{"compound": "Y₂B₄C", "space_group": "Immm", "method": "r2SCAN meta-GGA", "44 component of the elastic stiffness tensor in Voigt notation [GPa]": 78.9, "55 component of the elastic stiffness tensor in Voigt notation [GPa]": 149, "66 component of the elastic stiffness tensor in Voigt notation [GPa]": 155}